Formula & Symmetry & Method & Crystal cohesive energy [eV atom⁻¹] \\
\hline
tetragonal lead manganese oxide (Pb$_2$MnO$_4$) & P$\bar{4}$2$_1$c, no. 114 & r2SCAN+rVV10 & 4.67 \\